DFT results

Formula; Space group; System; Functional; Theoretical bandgap energy [eV]; experiment
LiMgHgSb; F-43m; -; LDA; 0.17; -
Cu2ZnSiS4; Pc; -; evGW0@PBEsol; 2.74; Cu2ZnSiS4 (orthorhombic, wurtzite-derived, Pmn21): band gap = 3.25 eV
Sn3Se4Te2; P-3m1; -1.6% uniaxial strain along [11-20]; r²SCAN+D3(BJ); 0.00; -
CdAlBiTe; R3m; -; r²SCANh; 0.80; -
AgZnFeF₆; P-31c; -; HSE06; 3.32; -
ZrTiPd₂Si₂; R3m; +0.8% biaxial strain in the (11-20) plane; HSE06; 1.00; -
Al2Cu2S2TeSe; Cm; -; HSE06; 0.97; -
LaNpO₂I₂; P4mm; -; HSE06; 3.05; -
Na2NiCoF8; Cmmm; -; HSE06; 3.56; -
Zr3Mn2Pd; P4/mmm; -; HSE06; 0.00; -
TiTa₂Sb; P4₂/mmc; on the lattice of TiV2Sb; optB88-vdW; 0.00; -
Ag2TlInS4; I-4; -; OFR2; 0.00; -
YSiBO5; P31; -; r2SCAN; 6.04; -
SrBe2N2; I4/mcm; -; r2SCAN; 2.34; -
ordered MoTe₀.₅S₁.₅; P3m1; -; HSE06; 0.68; -
Y4U2O11; C2; -; HSE06; 3.05; -